Within DFT-r2SCAN, CuPd2Nb (#139) (remark: metallic, and in good metals electrons carry most of the heat) is found to have a Pugh's ductility index (B/G) of 2.95, a compressional wave velocity of 5.31 km s⁻¹, a transverse speed of sound of 2.57 km s⁻¹, a Debye sound velocity vD of 2.88 km s⁻¹, a ΘD of 351 K and a lower limit of lattice thermal conductivity of 0.97 W/m·K.
C12H8BrFO (#9) was studied in r²SCAN+rVV10, where its Pugh's ductility index (B/G) equals 3.71, its compressional wave velocity equals 2.99 km s⁻¹, its transverse speed of sound equals 1.33 km s⁻¹, its Debye sound velocity vD equals 1.50 km s⁻¹, its ΘD equals 203 K and its lower limit of lattice thermal conductivity equals 0.65 W/m·K.